## Ag8Hf16SiTe7 (P4mm)
r²SCAN results
magnetic moment per formula unit: 0.00 μB

## MnPt10 intermetallic (C2/m)
PBEsol results
remark: another spin order may be lower
net moment per formula unit: 4.26 μB

## rhenium osmium aluminum boride (Re2Os4AlB5) (P-6m2)
r²SCAN results
net magnetic moment: 0.00 μB/formula unit

## TiPtY2K2O8 (P2_1)
PBEsol results
total magnetic moment per formula unit: 0.00 μB

## hafnium vanadium oxide (HfVO4) (P-4m2)
AM05 results
remark: another spin order may be lower
net magnetisation per formula unit: 1.00 μ_B

## potassium magnesium cadmium bromide (K2MgCdBr6) (Pmn2_1)
r²SCAN results
total spin moment: 0.00 μB/formula unit

## ytterbium manganese beryllium arsenide (YbMn4Be10As10) (C2/m)
r²SCAN results
net magnetisation per formula unit: 0.00 μ_B

## potassium iron arsenide (KFeAs) (P4/nmm)
r²SCAN results
remark: other calculations of this phase find no net moment
magnetic moment: 2.01 μB per formula unit

## SrSn2As2 (R-3m)
r2SCAN+rVV10 results
net magnetic moment: 0.00 μB/formula unit

## germanium diphosphide (GeP2) (C2/m)
r²SCAN results
net moment: 0.00 μB/formula unit

## Ce2PdPt5Al4 (Cmmm)
PBEsol results
remark: another spin order may be lower
total spin moment: 1.30 μB per formula unit

## TaFe3B2 (P6/mmm)
r²SCAN results
total magnetic moment per formula unit: 0.00 μB

## molybdenum nickel boride (MoNiB) (Pnma)
r²SCAN results
total magnetic moment per formula unit: 0.00 μB

## yttrium vanadium nitride (Y3V2N6) (I4/mmm)
r²SCAN results
net moment: 0.00 μB/formula unit

## Cs4Pd intermetallic (Im-3m)
r2SCAN+rVV10 results
magnetic moment per formula unit: 0.00 μB

## tungsten trioxide (WO3) (I4_1md)
r2SCAN+U results
total magnetic moment per formula unit: 0.00 μB

## Ni2Nd2GeSi (P-6m2)
MGGAC results
remark: another spin order may be lower
magnetic moment per formula unit: 5.41 μB

## SrSb2Te (P4/mmm)
PBEsol results
magnetic moment: 0.00 μB per formula unit

## lithium titanium iodide (LiTi2I6) (P-1)
r2SCAN+U+rVV10 results
magnetic moment: 0.00 μB per formula unit

## CrV3Sb2P6O24 (P1)
r2SCAN+U results
magnetic moment: 1.00 μB/formula unit

## potassium cobalt oxide (KCoO2) (I-42d)
PBE results
net magnetisation per formula unit: 0.00 μ_B

## La2ZrSeS4 (Pbam)
r2SCAN+rVV10 results
magnetic moment per formula unit: 0.00 μB

## FeRhCoSi (F-43m)
LDA results
total magnetic moment: 4.58 μB/formula unit

## Mn3Cr(PO4)4 (Pm)
r2SCAN+U results
magnetic moment per formula unit: 1.00 μB